crystal  symmetry  functional  result
Th2NAsO  P1, #1  r²SCAN+rVV10  effective mass of electrons 0.69 m₀
CaMg11Rh  C2/m  r2SCAN  bare plasma frequency ω_pl 4.31 eV; RMS Fermi velocity 5.65 ×10⁵ m/s; ρ_0λ product 16.4 ×10⁻¹⁶ Ω m²; lowest Drude plasma frequency 4.02 eV; largest principal plasma frequency 4.53 eV; figure of merit ρλ along the optimal transport axis 15.3 ×10⁻¹⁶ Ω m²
C28H20Cl6N4  P-1, #2  r²SCAN+rVV10  ΔE(VB1–VB2) 0.67 eV
Rb3Sc2TiTe6  C2/m, #12  r²SCAN+rVV10  electron DOS effective mass 5.4 m₀; conduction-band effective DOS at 300 K 3.2e+20 cm^-3; energy offset of the next same-spin conduction band 0.00 eV; m_h 8.9 m₀; m*_DOS,h 7.4 m₀; 300 K effective density of valence-band states N_V 5.1e+20 cm^-3
Ti2O2Te  C2, #5  Meep, on r²SCAN+U  extinction ratio of the wire-grid polariser at a wavelength of 365 nm 14.1 dB; transmittance of the wire-grid polariser at a wavelength of 365 nm 73 %
rhombohedral Fe-I boracite (Fe3B7O13I)  -  r²SCAN+U  maximum spin moment within an atomic sphere 3.40 μ_B; splitting between spin-up and spin-down bands averaged over the top 1 eV of filled states 0.016 eV; average spin splitting in the lowest 1 eV of unoccupied states 0.009 eV; energy of the lowest competing magnetic order relative to the lowest altermagnetic order 3.9 meV per magnetic atom
CaAg2RuF8  P2/m, #10  r2SCAN  hull distance 64 meV per atom; cohesive energy of the solid 4.01 eV/atom; ρ_calc 4.86 g/cc
K3Na2SiP3  Cmce, #64  r²SCAN+rVV10  hull distance 0.0 meV per atom; cohesive energy of the solid 2.84 eV/atom; ρ_calc 2.08 g/cc